Calculated properties

* hexagonal Mn₆ScGe₆ (P6/mmm), j: 0.55, double counting: fixed, bands: r2scan, kelvin: 600: r2SCAN+DMFT at 600 K with J = 0.55 eV and a fixed double counting sensitivity of the electrical resistivity to a factor-of-ten decrease in the assumed scattering rate 18 %, paramagnetic DMFT electronic thermal conductivity at 600 K 12.8 W/m-K
* cubic Mn₄Cu₃BiO₁₂ (Im3̄), double counting: fixed, bands: pbesol, kelvin: 600: PBEsol+DMFT at 600 K with a fixed double counting sensitivity of the electrical resistivity to a factor-of-ten decrease in the assumed scattering rate 11 %, thermoelectric power factor S²σ of the paramagnetic phase at 600 K from DMFT 3.1 μW/(cm K²), paramagnetic DMFT electronic thermal conductivity at 600 K 2.3 W/m-K